DFT results

tetragonal Ag2 Ti1 [I4/mmm, tetragonal] by PBEsol+DMFT => coefficient of the T-linear term in the electronic heat capacity 11.886 mJ/(mol K²)
Rh2CuAl [Fm-3m] by PBEsol+DMFT => coefficient of the T-linear term in the electronic heat capacity 8.852 mJ/(mol K²)
cubic palladium diselenide (PdSe2) [Pa3̄, cubic] by PBEsol+DMFT => coefficient of the T-linear term in the electronic heat capacity 5.550 mJ/(mol K²)
tetragonal La4 O8 Pd3 [I4/mmm, tetragonal] by PBEsol+DMFT => coefficient of the T-linear term in the electronic heat capacity 11.61 mJ/(mol K²)
tetragonal Co1 Mo2 Ni1 [I4/mmm, tetragonal], (100)-oriented surface, 5.5-Å-thick slab by PBEsol+DMFT => coefficient of the T-linear term in the electronic heat capacity 20.416 mJ/(mol K²)
tetragonal Al3 Co2 Fe2 Si1 [P4mm, tetragonal], superlattice with 2/2 periodicity by PBEsol+DMFT => coefficient of the T-linear term in the electronic heat capacity 16.496 mJ/(mol K²)
cubic Pd4 Pt1 Zr1 [F4̄3m, cubic] by PBEsol+DMFT => coefficient of the T-linear term in the electronic heat capacity 9.942 mJ/(mol K²)
monoclinic As8 Co1 Fe1 Mn2 [C2/m, monoclinic] by PBEsol+DMFT => coefficient of the T-linear term in the electronic heat capacity 62.99 mJ/(mol K²)
tetragonal Ni4 Pt1 [I4/m, tetragonal] by PBEsol+DMFT => coefficient of the T-linear term in the electronic heat capacity 71.70 mJ/(mol K²)
Co [Fm-3m] by PBEsol+DMFT => coefficient of the T-linear term in the electronic heat capacity 10.84 mJ/(mol K²); vs experimental value: Co (hex, P63/mmc): Sommerfeld coefficient 4.7 mJ/(mol K²)
rhombohedral Cr1 Hf2 Mn3 [R3̄m, rhombohedral] by PBEsol+DMFT => coefficient of the T-linear term in the electronic heat capacity 53.718 mJ/(mol K²)
orthorhombic La1 Rh1 Si2 [Cmcm, orthorhombic] by PBEsol+DMFT => coefficient of the T-linear term in the electronic heat capacity 5.228 mJ/(mol K²)
tetragonal N1 O1 Ti4 [I4₁md, tetragonal] by PBEsol+DMFT => coefficient of the T-linear term in the electronic heat capacity 8.712 mJ/(mol K²)
NbB3 [R-3m] by PBEsol+DMFT => coefficient of the T-linear term in the electronic heat capacity 0.572 mJ/(mol K²)
orthorhombic Au1 Pt1 Rh1 Sc1 [Pmmm, orthorhombic] by PBEsol+DMFT => coefficient of the T-linear term in the electronic heat capacity 9.104 mJ/(mol K²)
ZrRuCo4 [F-43m] by PBEsol+DMFT => coefficient of the T-linear term in the electronic heat capacity 78.60 mJ/(mol K²)
hexagonal ordered TiSe₀.₅S₀.₅ [P6̄m2, hexagonal], superlattice with 1/1 periodicity by PBEsol+DMFT => coefficient of the T-linear term in the electronic heat capacity 1.032 mJ/(mol K²)
rhombohedral Co2 Ga1 La2 [R3̄m, rhombohedral] by PBEsol+DMFT => coefficient of the T-linear term in the electronic heat capacity 21.205 mJ/(mol K²)
hexagonal Co3 Nb2 Si1 [P6₃/mmc, hexagonal] by PBEsol+DMFT => coefficient of the T-linear term in the electronic heat capacity 19.422 mJ/(mol K²)
monoclinic Cu5 Rh1 [P2/m, monoclinic] by PBEsol+DMFT => coefficient of the T-linear term in the electronic heat capacity 7.572 mJ/(mol K²)
cubic Al1 Au1 Co1 [F4̄3m, cubic] by PBEsol+DMFT (remark: not the ground state) => coefficient of the T-linear term in the electronic heat capacity 14.961 mJ/(mol K²)
RuFeIr3, (001) film, about 10 Å thick (on the ordered crystal's own axes), with Pd for the outermost Ir by PBEsol+DMFT => coefficient of the T-linear term in the electronic heat capacity 25.815 mJ/(mol K²)
rhombohedral Co2 Sb3 [R3̄c, rhombohedral] by PBEsol+DMFT => coefficient of the T-linear term in the electronic heat capacity 14.265 mJ/(mol K²)
monoclinic Al2 Co3 Ni1 Pt1 Ti3 [Cm, monoclinic], [010] axis strained uniaxially by -1.2% by PBEsol+DMFT => coefficient of the T-linear term in the electronic heat capacity 38.06 mJ/(mol K²)
trigonal Co6 Ge4 Pt1 [P3m1, trigonal], (0001)-plane biaxial strain: -3% by PBEsol+DMFT => coefficient of the T-linear term in the electronic heat capacity 53.78 mJ/(mol K²)
orthorhombic Fe1 Ta6 V1 [Pmmm, orthorhombic] by PBEsol+DMFT => coefficient of the T-linear term in the electronic heat capacity 22.544 mJ/(mol K²)
ZrTiGe2Sb2 [P4mm] by PBEsol+DMFT => coefficient of the T-linear term in the electronic heat capacity 5.760 mJ/(mol K²)
tetragonal Nb1 Pt3 [I4/mmm, tetragonal] by PBEsol+DMFT => coefficient of the T-linear term in the electronic heat capacity 5.332 mJ/(mol K²)
orthorhombic Co2 Mo3 Pt3 [Pmm2, orthorhombic], sheared by +3% between the [001] and [100] axes by PBEsol+DMFT => coefficient of the T-linear term in the electronic heat capacity 45.920 mJ/(mol K²)
cubic Al1 Mn2 Ti1 [Fm3̄m, cubic] by PBEsol+DMFT => coefficient of the T-linear term in the electronic heat capacity 53.52 mJ/(mol K²)
tetragonal cobalt disilicide (CoSi2) [I4/mcm, tetragonal] by PBEsol+DMFT => coefficient of the T-linear term in the electronic heat capacity 2.934 mJ/(mol K²); vs experimental value: CoSi2 (Fm-3m): Sommerfeld coefficient 3.69 mJ/(mol K²) (low-temperature specific heat)
tetragonal Ru1 Zn1 [P4/mmm, tetragonal], in the FeZn lattice by PBEsol+DMFT => coefficient of the T-linear term in the electronic heat capacity 7.714 mJ/(mol K²)